When TiHf2NbO8 (Cmm2) is calculated with PET-OMat-S (machine-learned potential), the unit-cell volume is 290.9 Å³ and the number of formula units Z is 2.
When KCaCoH6 (F-43m) is calculated with r²SCAN, the unit-cell volume (36 atoms) is 390.6 Å³ and the volume per atom is 10.85 Å³.
When Ni2Ge (P6_3/mmc) is calculated with r²SCAN, the unit-cell volume (6 atoms) is 69.09 Å³.
We ran GGA-PBEsol on Ca2Pb2SbPAs2 (P1) and found that its unit-cell volume is 480.6 Å³ and its number of formula units Z is 2.
When D023 ZrAl3 (I4/mmm) is calculated with PET-OMAD-S (machine-learned potential), the unit-cell volume is 272.7 Å³, the number of formula units Z is 4 and the volume per atom is 17.05 Å³.
When B20 ReSi is calculated with r2SCAN0, the unit-cell volume (Z = 4) is 106.2 Å³.
When Sr2HfSe4 (Pbam) is calculated with r2SCAN+rVV10, the unit-cell volume (14 atoms) is 390.3 Å³ and the volume per atom is 27.88 Å³.
We ran GGA-PBE on YAuH2O4 (Pm) and found that its unit-cell volume (8 atoms) is 89.08 Å³.
When Pd is calculated with GFN1-xTB (tight binding), the unit-cell volume (4 atoms) is 63.25 Å³ and the volume per atom is 15.81 Å³.
We ran vdW-DF3-opt2 on Bi2PdB8N8 (R-3m) and found that its unit-cell volume (hexagonal axes) is 754.1 Å³ and its number of atoms in the cell is 57.
When NbVW2 (F-43m) is calculated with HSEsol, the unit-cell volume is 243.7 Å³ and the number of formula units Z is 4.
When CrNiAl2 (P4/mmm) is calculated with r²SCAN, the unit-cell volume (4 atoms) is 51.48 Å³ and the volume per atom is 12.87 Å³.
When cubic AlP is calculated with GGA-PBE, the unit-cell volume is 166.9 Å³ and the number of formula units Z is 4.
We ran GGA-PBEsol on MgCuIn4S8 (F-43m) and found that its unit-cell volume is 1194 Å³ and its number of formula units Z is 4.
When Hf2TaNbC4 (C2/m) is calculated with GGA-PBEsol, the unit-cell volume is 184.5 Å³ and the number of formula units Z is 2.
We ran GGA-PBE on PdNiAuZn (F-43m) and found that its unit-cell volume is 231.5 Å³ and its number of formula units Z is 4.
We ran r²SCAN on Y3PtAg2 (P-3m1) and found that its unit-cell volume (6 atoms) is 136.4 Å³ and its volume per atom is 22.74 Å³.
When MnCoPt2Ni2 (P2/m) is calculated with HSE06 (remark: doubtful), the unit-cell volume is 81.54 Å³, the number of atoms in the cell is 6 and the volume per atom is 13.59 Å³.
When Pb3W2Tc2O13 (P1) is calculated with r2SCAN+U, the unit-cell volume is 294.4 Å³ and the number of atoms in the cell is 20.
When BiPO4 (Cmcm) is calculated with PET-OMat-S (machine-learned potential), the unit-cell volume (Z = 4) is 333.0 Å³.
We ran N12 on La2Cu2Ga (P4/mbm) and found that its unit-cell volume (10 atoms) is 224.3 Å³ and its volume per atom is 22.43 Å³.
We ran r²SCAN on Sr5NiPt2Zn2 (Cmcm) and found that its unit-cell volume (40 atoms) is 1124 Å³.
We ran r²SCAN on In5AlN3As3 (P3m1) and found that its unit-cell volume is 246.6 Å³ and its number of atoms in the cell is 12.
We ran MACE-MPA-0 (machine-learned potential) on Fe2CoNi (P3m1) and found that its unit-cell volume (4 atoms) is 46.49 Å³.
We ran GGA-PBEsol on SnSe (I4/m) and found that its unit-cell volume (16 atoms) is 506.9 Å³.
We ran r2SCAN+rVV10 on Ca3AsCl3 (Pm-3m) and found that its unit-cell volume (7 atoms) is 186.8 Å³.
We ran r2SCAN+D3(BJ) on ZrMo3S5Te3 (P3m1) and found that its unit-cell volume (12 atoms) is 254.1 Å³.
We ran r²SCAN on Zr2Co2Cu (Immm) and found that its unit-cell volume (Z = 2) is 152.3 Å³.